ZnTaNbO6 (space group P21212) by DFT-r2SCAN => average net Bader charge per Zn atom 1.45 e, average net Bader charge per Ta atom 3.00 e, average net Bader charge per Nb atom 2.85 e, average net Bader charge per O atom -1.22 e
W3CrO12 (space group P1) by r2SCAN+SOC => intrinsic Seebeck coefficient at 900 K with DOS scattering 583 μV/K
Ga27As25N2 (space group P1) by DFT-HSE06 => ρ_calc 5.33 g/cm³, E_hull (compound itself excluded from the hull) 62 meV/atom
trigonal HfS2(0001) on tetragonal AgAlS2(110) by r2SCAN+rVV10 with HSE06 band edges => valence band offset of HfS2 with respect to AgAlS2 0.01 eV, conduction band offset of HfS2 with respect to AgAlS2 -1.33 eV
Ca2CuIrO6 (space group P-1) by DFT-r2SCAN => single-crystal elastic constant C11 234 GPa, single-crystal elastic constant C12 108 GPa, single-crystal elastic constant C13 101 GPa, single-crystal elastic constant C22 216 GPa, single-crystal elastic constant C23 105 GPa, single-crystal elastic constant C33 119 GPa
NaSiBO4 (space group P63) by DFT-r2SCAN => convex hull distance ΔE_hull 9 meV/atom, cohesive energy 6.05 eV atom⁻¹, ρ_calc 2.92 g/cm³
wurtsalt ZnZrN2 (space group P3m1), Co on Zr's site by r2SCAN with HSE06 band edges => ZPL energy for electron capture by the -1 charge state 1.90 eV, lattice relaxation energy for electron capture by the -1 charge state 0.51 eV, mean phonon energy Eph for capture of an electron by the -1 charge state 63 meV, Huang–Rhys factor S (lower bound, electron capture, q = -1) 8.1, PL peak position for radiative electron capture by the -1 charge state 1.38 eV
Mo2Ta2CN3 (space group Pmm2) by PBEsol+DMFT => largest persistent d-electron local moment in the paramagnet 0.070 Bohr magnetons, largest instantaneous d-shell magnetic moment 1.685 Bohr magnetons, mass enhancement factor 1.077
Cu2HgGeSe2S2 (space group C2), holes by r2SCAN+SOC (remark: The undoped crystal's own electrons and holes change the coefficient by 10 μV/K or more up to 10¹⁹ per cm³ at 300 K, up to 10²⁰ at 600 K and up to 10²⁰ at 900 K, and the second set's often at heavier doping and lower temperature too. Those values, of which some even have their sign reversed, hang on the gap, and on giving electrons and holes the same relaxation time. r2SCAN usually makes a gap too narrow. HSE06 gives these bands a gap of 0.74 eV) => Seebeck coefficient S at T = 300 K and doping concentration 1e+18 cm⁻³ 1 μV/K, Seebeck coefficient S at T = 300 K and doping concentration 1e+19 cm⁻³ 281 μV/K, Seebeck coefficient S at T = 300 K and doping concentration 1e+20 cm⁻³ 169 μV/K, Seebeck coefficient S at T = 300 K and doping concentration 1e+21 cm⁻³ 66 μV/K
Pd3Ge2O5 (space group P321) by DFT-r2SCAN => ρ_calc 5.06 g/cm³, E_hull (compound itself excluded from the hull) 340 meV/atom, cohesive energy 4.29 eV atom⁻¹, density of states at the Fermi energy 0.27 per eV per atom
Fe4OF7 (space group Cc) by r2SCAN+U => mean Fe Bader volume 9.3 Å³, mean O Bader volume 13.9 Å³, mean F Bader volume 13.2 Å³
AuY (space group Cmcm), (110)-oriented surface, Au-terminated, with Y beneath by DFT-r2SCAN => displacement of surface gold atoms away from the middle of the slab -0.17 angstrom
ordered In0.875Al0.125Sb (space group F-43m) by r2SCAN+rVV10 => average linear thermal expansivity at T = 300 K 5.2 ppm/K, mean coefficient of linear thermal expansion from 300 to 1000 K 5.5 ppm/K, coefficient of thermal expansion at 300 K in the full quasiharmonic approximation 5.3 ppm/K, average Gruneisen parameter at 300 K 0.62, thermal pressure slope αV·KT at 300 K 0.72 MPa/K, ZPE-induced relative change in equilibrium volume 0.27 % of volume
SnMgSb2 (space group I-42d) by r2SCAN+rVV10 => ρ_calc 4.68 g/cm³, E_hull (compound itself excluded from the hull) 22 meV/atom, cohesive energy 2.91 eV atom⁻¹
Bi3AgBa2 (space group Pmm2) by r2SCAN+rVV10 => mean ε2 over 800–2500 nm (interband only, no Drude term) 16
Nb4PtS8 (space group P63/mmc) by DFT-r2SCAN => modulus of rigidity 47.0 GPa, tensile modulus 120 GPa, transverse contraction ratio 0.28, ρ_calc 5.77 g/cm³, K 90.1 GPa, universal anisotropy index A^U 1.2